GGA-PBEsol run on MoIr3Al2 [P4/mmm] finished: bulk modulus = 275 GPa
r²SCAN+rVV10 run on monoclinic Ba6Te3SeS2 [C2/m, #12] finished: bulk modulus = 38 GPa
r²SCAN run on SmYV2O6 [P21/m] finished: bulk modulus = 198 GPa
r²SCAN0 run on rock-salt sodium fluoride [Fm-3m, #225] finished: bulk modulus = 57 GPa [experiment: bulk modulus 48.5 GPa (single crystal, 300 K, from measured single-crystal elastic constants)]
GGA-PBEsol run on Mo3Hg [Pm-3n] finished: bulk modulus = 242 GPa
GGA-PBEsol run on trigonal LaYCu2O4 [P-3m1, #164], superlattice with 1/1 periodicity finished: bulk modulus = 118 GPa
r²SCAN+U run on rutile-type iron dioxide finished: bulk modulus = 148 GPa
r²SCAN run on orthorhombic Sr3Sn5 [Cmcm, #63] finished: bulk modulus = 36 GPa
r²SCAN run on monoclinic AgScV2Te4 [P2_1/m, #11] finished: bulk modulus = 45 GPa
r²SCAN+rVV10 run on rhombohedral Y3N2 [R-3m, #166] finished: bulk modulus = 102 GPa
r²SCAN run on tetragonal Al8Si [I4/mmm, #139] finished: bulk modulus = 93 GPa
r²SCAN run on monoclinic Zr4CoGe3 [Pm, #6] finished: bulk modulus = 133 GPa
GGA-PBEsol run on tetragonal RhCu3Al4 [P4/mmm, #123] finished: bulk modulus = 148 GPa
r²SCAN run on triclinic KNaS2O7 [P-1, #2] finished: bulk modulus = 27 GPa
r²SCAN run on CuSc5Se4 [I4/m] finished: bulk modulus = 81 GPa
r²SCAN run on cubic La6Mg23Si [Fm-3m, #225] finished: bulk modulus = 40 GPa
PET-OMat-S (machine-learned potential) run on rhombohedral In6TeS12 [R-3, #148] (remark: doubtful: it relaxed to a cell whose proportions differ from the given one's by over 8%) finished: bulk modulus = 25 GPa
r²SCAN run on tetragonal Mg2Pt9Ir [P4/mmm, #123] finished: bulk modulus = 230 GPa
PET-OMat-S (machine-learned potential) run on trigonal Fe2In [P-3m1, #164] finished: bulk modulus = 118 GPa
r²SCAN run on triclinic RbCd2MnO4(OH)4 [P-1, #2] finished: bulk modulus = 28 GPa
WC run on Cu2Si [Fm-3m] finished: bulk modulus = 122 GPa
HSE run on tetragonal CoAg2Cu [P4/mmm, #123] finished: bulk modulus = 102 GPa
PET-OMat-S (machine-learned potential) run on tetragonal ZrNb2Pt [P4_2/mmc, #131] finished: bulk modulus = 169 GPa
r²SCAN run on orthorhombic Y4Pd3Zn [Pmm2, #25] finished: bulk modulus = 81 GPa